Simulation summary

formula & method & spacing [Å] \\
\hline
Nb(110)/LiTaO₃(10−10) & r2SCAN+rVV10 & 1.43 \\
W(110)/polar orthorhombic hafnia-structured ZrO₂(100) & r2SCAN+rVV10 & 1.45 \\
Pt(001)/quartz-structured SiO₂(0001) & r2SCAN+rVV10 & 3.00 \\
Pd(111) on CoSi2(111) (fluorite structure) & r2SCAN+rVV10 & 1.83 \\
Au(111)/CaWO₄(001) & r2SCAN+rVV10 & 2.61 \\
Ag(111)/KMgF₃(110) & r2SCAN+rVV10 & 2.39 \\
Ir(111)/SrHfO₃(001) & r2SCAN+rVV10 & 2.02 \\